Computed values

At the DFT-r2SCAN level, Ru2TbSi2 [#139] shows a C11 of 288 GPa, a C12 of 127 GPa, a C13 of 98.6 GPa, a C33 of 236 GPa, a C44 of 78.7 GPa and a C66 of 127 GPa. According to r2SCAN with HSE06 band edges, an In_Cd center in ZnCd2MgO4 [#74] (Wyck. 4a, frac. coords. 0 0 0, most defect-favoring growth limit) (remark: further charges may be stable; Its formation energy is below zero at every Fermi level, so either the crystal takes up this defect in bulk, or a competing phase that would limit it isn't listed) has a midgap formation energy of -1.11 eV. According to DFT-r2SCAN, InZnBa [#187] has a real relative permittivity (n² − k²) at 633 nm of -4.5 and an imaginary part of the dielectric function at 633 nm of 7.8. According to DFT-r2SCAN, WNi2RhPt [P21/m] has a calculated band gap with SOC of 0.00 eV. At the PET-OMAD-S (machine-learned potential) level, InCu6Mg [#187] shows a volume per atom of 13.3 A^3/atom. At the DFT-HSE06 level, TiZn6O8 [#225] shows a calculated E_g (direct) of 3.299 eV. According to DFT-r2SCAN, BiCs3F8 [#186] has a shortest Bi–F distance of 2.06 angstrom and a shortest Cs–F distance of 2.98 angstrom. At the r2SCAN + SOC level, hole carriers in NbBaF7 [#11] (remark: The holes are so heavy that they may hop rather than move in bands, which the calculation assumes) shows a Seebeck coefficient S at T = 600 K and doping concentration 1e+18 cm⁻³ of 837 μV K⁻¹, a Seebeck coefficient S at T = 600 K and doping concentration 1e+19 cm⁻³ of 639 μV K⁻¹, a Seebeck coefficient S at T = 600 K and doping concentration 1e+20 cm⁻³ of 441 μV K⁻¹ and a Seebeck coefficient S at T = 600 K and doping concentration 1e+21 cm⁻³ of 245 μV K⁻¹. According to DFT-r2SCAN, Mn2Rh2O7 [Fd-3m] has a Curie temperature T_C of 524 K, a mean-field transition temperature T_MF of 631 K, a Curie–Weiss temperature of 631 K and a magnon bandwidth of 133 meV. According to DFT-r2SCAN, WNa5O4N [#36] has an electric field gradient (EFG) V_zz at tungsten nuclei of 27.5 ×10²¹ V/m², an asymmetry parameter of the electric field gradient at W of 0.19, an electric field gradient (EFG) V_zz at nitrogen nuclei of -2.16 ×10²¹ V/m², an asymmetry parameter of the electric field gradient at N of 0.35, a modulus of the nitrogen nuclear quadrupole coupling e²Qq/h of 1.07 MHz and a max. NQR freq. (N) of 0.892 MHz. According to DFT-r2SCAN, the (100) surface plane of yttrium orthoborate (YBO3) [#63] (outermost layer YBO3, subsurface O and, on the other side, outermost layer O, subsurface B) has a mean surface excess energy per unit area of 0.81 J/m^2, an E − E_VBM of occupied surface states of 0.28 eV, an unoccupied surface-state position below the conduction band edge of 0.23 eV and a mean surface stress (f_xx + f_yy)/2 (tension positive) of 0.5 N/m. According to DFT-HSE06, a Cl_O center in tetragonal barium titanium oxide [#99] (Wyckoff 1b, (x, y, z) = (0.5, 0.5, 0.04)) (remark: further charges may be stable; By its imaginary polar vibration the perfect crystal would distort at 0 K, and these numbers are for the undistorted form) has a zero-phonon energy for hole capture at a centre of charge 0 of 3.13 eV, a structural relaxation energy after a defect of charge 0 captures a hole of 0.71 eV, a ⟨ħω⟩ (h⁺ capture, initial q = 0) of 81 meV, a lower-bound estimate of the Huang–Rhys parameter S for hole trapping in charge state 0 of 8.8, a classical activation barrier to radiationless hole capture at a centre of charge 0 of 2.05 eV and a vertical emission energy for radiative hole capture by the 0 state of 2.42 eV.